Calculated properties

Al11 Cu1 Y1 [C2/m, no. 12] was studied in r²SCAN, where its unscreened plasma energy of free electrons equals 6.63 eV, its least unscreened plasma energy over polarisations equals 5.96 eV, its lowest plasmon equals 15.37 eV, its plasmonic quality −ε1/ε2 at 633 nm equals 1.1, its sunlight absorbed by an opaque piece equals 17 % and its daylight through a 10 nm film equals 11 %.